Computed values

Calculations on RbTlTeSe₄ (No. 8) with DFT-HSE06 yield a computed minimum direct energy gap of 1.592 eV. With DFT-r2SCAN, we obtain for Ba₃Sr₃Ca (No. 12) a shortest Sr–Ca distance of 3.95 Å and a shortest Ba–Ca distance of 4.02 Å. Calculations on Ir4Ga3Al (P4/mmm) with DFT-r2SCAN (remark: metallic, and in good metals electrons carry most of the heat) yield a B/G of 3.20, a longitudinal wave speed c_L of 4.81 km s⁻¹, a transverse sound velocity of 2.26 km s⁻¹, an average speed of sound of 2.54 km s⁻¹, a T_D of 316 K and an amorphous limit of the lattice thermal conductivity of 0.90 W/mK. Calculations on RbFeZrS3 (Cmcm) with r²SCAN + spin-orbit coupling yield a net spin magnetization of 0.25 T. Calculations on CoIr (Pmma) with DFT-r2SCAN yield an average QTAIM charge of Co of 0.44 e and an average QTAIM charge of Ir of -0.44 e. With DFT-r2SCAN, we obtain for MgGe2O5 (P-1) (at 300 K) a lattice thermal conductivity along the a axis of 8.7 W/mK, a LTC along the b-axis of 8.9 W/mK and a κ_L,c of 7.8 W/mK. With r²SCAN with HSE06 band edges, we obtain for an Oᵢ center in sillenite bismuth silicon oxide (remark: further charges may be stable) a charge-state transition level (2+/0) referenced to the VBM of 0.93 eV, a charge-state transition level (2+/0) under the CBM of 2.68 eV, a charge-state transition level (0/2−) referenced to the VBM of 1.44 eV and a charge-state transition level (0/2−) under the CBM of 2.17 eV. Calculations on Hf4N (Pm-3m) with DFT-r2SCAN yield an electric field gradient (EFG) V_zz at nitrogen nuclei of 0.00 ×10²¹ V/m². Calculations on Na₃WO₄F (No. 62) with DFT-r2SCAN yield a vib. free energy (50 K) of 57 meV atom⁻¹, a vib. free energy (100 K) of 54 meV atom⁻¹, a vib. free energy (200 K) of 41 meV atom⁻¹, a vib. free energy (298 K) of 18 meV atom⁻¹, a vib. free energy (600 K) of -88 meV atom⁻¹ and a vib. free energy (1000 K) of -285 meV atom⁻¹. With r²SCAN+rVV10, we obtain for Rh₂VTe₂ (No. 62) a barrier height for layer gliding of 2.54 meV/Å² and an interlayer sliding barrier (at the harder gap if there are two) of 2.54 meV/Å². Calculations on Ir₂Si (No. 62) with DFT-r2SCAN yield an atomic volume of 14 Å^3/atom. With r²SCAN+U, we obtain for PbMoO₃ (No. 227) a net spin moment of 0.3 Bohr magnetons per atom.